First-principles data

When β-tungsten oxide (W10O29) is calculated with B3LYP, the unit cell volume is 1093 Å³ and the number of atoms in the cell is 78. When Y4AlN3 [P63/mmc, no. 194] is calculated with r2SCAN meta-GGA, the unit cell volume is 279.5 Å³, the number of formula units Z is 2 and the volume per atom is 17.47 Å³. When Hf3Zr3B3N2 [Cm, no. 8] is calculated with PET-OMat-S (machine-learned potential), the unit cell volume is 319.7 Å³ and the number of atoms in the cell is 22. We ran r2SCAN+rVV10 on W2AsTe4 [P-3m1] and found that its unit cell volume (Z = 2) is 359.1 Å³ and its volume per atom is 25.65 Å³. When La2Y2NiBi3S [R3m, no. 160] is calculated with r2SCAN+rVV10, the volume of the unit cell (hexagonal axes) is 754.4 Å³ and the number of atoms in the cell is 27. We ran r2SCAN+U on BaCeO3 [Pnma] and found that its volume of the conventional unit cell is 343.4 Å³ and its number of atoms in the cell is 20. When HgSb4Te7 [P-3m1, no. 164] is calculated with HSE06+D3, the volume of the conventional unit cell is 355.6 Å³, the number of formula units Z is 1 and the volume per atom is 29.63 Å³. When Cu2FeGaS4 [P2221, no. 17] is calculated with r2SCAN meta-GGA, the cell volume V is 293.6 Å³ and the number of atoms in the cell is 16. When Ca2Sc6O [Fm-3m, no. 225] is calculated with HSE06 hybrid DFT, the cell volume V (36 atoms) is 901.4 Å³. We ran DFT (PBE) on Zr2SnSiO8 [I-4m2] and found that its conventional cell volume is 298.0 Å³, its number of formula units Z is 2 and its volume per atom is 12.42 Å³. We ran DFT (PBE) on LuCo2Si2 [I4/mmm, no. 139] and found that its cell volume is 142.1 Å³ and its number of atoms in the cell is 10. We ran DFT (PBEsol) on BaSr2Te3 [C2/c, no. 15] and found that its volume of the unit cell is 911.7 Å³ and its number of atoms in the cell is 24. We ran r2SCAN meta-GGA on sodium calcium phosphate [Cmcm, no. 63] and found that its unit cell volume (28 atoms) is 351.7 Å³. We ran PET-MAD-S 1.6 (machine-learned potential) on FrCsAt2 [P4/mmm] and found that its cell volume is 234.3 Å³, its number of formula units Z is 1 and its volume per atom is 58.58 Å³. We ran SevenNet-l3i5 (machine-learned potential) on MgCuP [Pnma] and found that its unit cell volume (12 atoms) is 178.9 Å³. When Cr2Mo5 [C2/m, no. 12] is calculated with r2SCAN meta-GGA, the unit cell volume is 202.9 Å³ and the number of formula units Z is 2. We ran r2SCAN meta-GGA on KHgSnF7 [P-31c, no. 163] and found that its unit-cell volume (20 atoms) is 303.6 Å³ and its volume per atom is 15.18 Å³. We ran r2SCAN meta-GGA on delta′-dititanium nitride [I41/amd, no. 141] and found that its volume of the conventional unit cell is 151.0 Å³ and its number of atoms in the cell is 12. When TiSnWO7 [R-3m] is calculated with r2SCAN+rVV10, the unit-cell volume (hexagonal axes) is 802.8 Å³, the number of atoms in the cell is 60 and the volume per atom is 13.38 Å³. When LaMoCuAl5 [C2, no. 5] is calculated with DFT (PBEsol), the volume of the unit cell is 291.1 Å³, the number of formula units Z is 2 and the volume per atom is 18.19 Å³. We ran DFT (PBEsol) on YScInN3 [Imm2] and found that its volume of the conventional unit cell is 152.7 Å³ and its number of formula units Z is 2. When Tl4CsH5 [R-3m] is calculated with r2SCAN meta-GGA, the unit cell volume (hexagonal axes, Z = 3) is 598.3 Å³ and the volume per atom is 19.94 Å³. When Rb2Ra2O3 [C2/m, no. 12] is calculated with DFT (PBEsol), the cell volume (Z = 2) is 368.9 Å³ and the volume per atom is 26.35 Å³. We ran r2SCAN+D3 on Cd(OH)2·H2O [Pmn21, no. 31] and found that its unit-cell volume is 138.1 Å³ and its number of atoms in the cell is 16. We ran r2SCAN+rVV10 on Rb8AuI4Cl3 [R-3m] and found that its volume of the unit cell (hexagonal axes, Z = 3) is 2020 Å³. When Cd6HgS6Se [R3m, no. 160] is calculated with HSE06 hybrid DFT, the cell volume (hexagonal axes, Z = 3) is 1093 Å³. We ran DFT-LDA on Cu3AsS4 [P-43m, no. 215] and found that its unit cell volume (8 atoms) is 139.4 Å³. When GeSe2 [P63mc] is calculated with optPBE-vdW, the unit cell volume (Z = 2) is 144.9 Å³. When Rh5Co [P4/mmm, no. 123] is calculated with DFT (PBEsol), the unit cell volume (6 atoms) is 78.25 Å³. We ran PET-OMat-S (machine-learned potential) on TaWTi2C4 [P3m1] and found that its unit-cell volume is 87.13 Å³ and its number of formula units Z is 1. We ran HSE06 hybrid DFT on MoRh6Ga [P4/mmm, no. 123] and found that its unit-cell volume is 109.5 Å³ and its number of formula units Z is 1. When Sc3CuZn3Si2 [P-62m, no. 189] is calculated with r2SCAN-L, the conventional cell volume (Z = 1) is 145.6 Å³.